## Mg2InO4 (I4/mmm)
r2SCAN results
average volume per atom: 13.0 Å^3/atom

## tetragonal In$_{4}$Sr$_{4}$Ba$_{5}$ (I4/m), (1 1 0)-oriented surface, Ba-terminated, with In beneath
r2SCAN results
isotropic part of the surface stress tensor (positive for tension): 0.5 N/m